Simulation summary

Crystal; Symmetry; Functional; Remark; Net moment per formula unit [μB]
MgZrN₂ (magnesium zirconium nitride); P6̄m2; r2SCAN+rVV10; -; 0.00
CaAuMnSi₂ (calcium gold manganese silicide); I4̄m2; vdW-DF-cx; another spin order may be lower; 3.26
Mg₃Zn₈SiTe₁₂; P1; HSEsol; -; 0.00
InAlTe₂ (indium aluminum telluride); P3m1; optB86b-vdW; -; 0.00
(NF₃)(BrF₅); P2₁/m; r2SCAN+D4; -; 0.00
NaOCN; Cm; r2SCAN; -; 0.00
LaPt₈As₂ (lanthanum platinum arsenide); C2/m; r2SCAN; -; 0.00
Zr₃Co₄Si₄ (zirconium cobalt silicide); Immm; LDA; -; 0.00
Ru-Fe-Al compound Ru₂FeAl; Fm3̄m; LDA; not the ground state; 2.83
LuCl3; Cmcm; r2SCAN+rVV10; -; 0.00
BaSrLaFeO₆; F4̄3m; WC; not the ground state; 3.0
Ta₃Co₃Ge₂Si; P6̄2m; PBEsol; another spin order may be lower; 1.06
Mn-Ir-Al compound Mn₂IrAl; F4̄3m; PBEsol+SOC; other calculations of this phase find no net moment; 6.97
Ag₅Mn₄Ga₅CrTe₁₅; Cm; HSE06; -; 4.00
HfW₂O₈ (hafnium tungsten oxide); C2/c; r2SCANh; -; 0.00
CaO; Cmmm; HSE06; -; 0.00
MoIrB₂ (molybdenum iridium boride); Imm2; r2SCAN+rVV10; -; 0.00
Pm₄HgS₂ (promethium mercury sulfide); P6₃/mmc; r2SCAN+rVV10; "4f moments left out; the magnetic order is undecided"; 1.15
U-Ga compound UGa; P6̄m2; LDA; doubtful; 0.00
K2HgF6; Fm-3m; PBE; -; 0.00
V-Co-Pd compound VCo₂Pd; R3̄m; r2SCAN; -; 1.11
Co3IrNi2; P2/m; LDA; another spin order may be lower; 6.18
BaRhIrP₂ (barium rhodium iridium phosphide); I4̄m2; r2SCAN; -; 0.00
Al₂GeSe₄; P3̄m1; r2SCAN+D4; -; 0.00
Ga₂CrSe₄ (gallium chromium selenide); I4̄; PBE; -; 0.00
HMnOCl; Cmc2₁; PBEsol; -; 0.00
ErOF; R3̄m; PBEsol; other calculations of this phase find no net moment; 3.0
PbPtS₂ (lead platinum sulfide); P4bm; PBEsol; -; 0.00
Ba₂CaO₂I₂; I4/mmm; r2SCAN+rVV10; -; 0.00
OsO₂ (osmium oxide); Pbcn; r2SCAN; -; 0.00
SrGa₄O₇ (strontium gallium oxide); C2/c; r2SCAN; -; 0.00
AmCl₂ (americium chloride); P2₁/c; EV93; another spin order may be lower; 7.00